[WC] monoclinic BaCO3: unit-cell volume (Z = 2) = 155.7 Å³
[DFT (PBEsol)] MgGePb2N4 (Ama2): unit-cell volume (Z = 4) = 489.0 Å³
[r²SCAN+D4] BiSc2Se3I3 (Pmmn): unit-cell volume = 607.0 Å³, number of formula units Z = 2
[r²SCAN+D3(BJ)-ATM] ZrAgSn (I4mm): unit-cell volume = 124.7 Å³, number of formula units Z = 2
[DFT-LDA] V2SbTe2 (P6_3/mmc) (remark: doubtful: it relaxed to a cell whose proportions differ from the given one's by over 8%): unit-cell volume = 213.6 Å³, number of atoms in the cell = 10
[r2SCAN meta-GGA] Zr2VSi2 (P4/mbm): unit-cell volume (Z = 2) = 169.4 Å³, volume per atom = 16.94 Å³
[r2SCAN meta-GGA] SrBePH (P3m1): unit-cell volume (4 atoms) = 61.24 Å³
[r2SCAN meta-GGA] Pt3Ag5 (R-3m): unit-cell volume (hexagonal axes) = 391.0 Å³, number of formula units Z = 3
[r2SCAN meta-GGA] Mn2Pd2SbTe (P-4m2): unit-cell volume (6 atoms) = 122.5 Å³
[r2SCAN meta-GGA] CuAlNF (P3m1): unit-cell volume = 46.74 Å³, number of formula units Z = 1, volume per atom = 11.69 Å³
[DFT (PBEsol)] BaSrMgTeO6 (F-43m): unit-cell volume = 514.9 Å³, number of formula units Z = 4, volume per atom = 12.87 Å³
[r²SCAN-L] PtAg2CuAl4 (P3m1): unit-cell volume (8 atoms) = 128.4 Å³, volume per atom = 16.05 Å³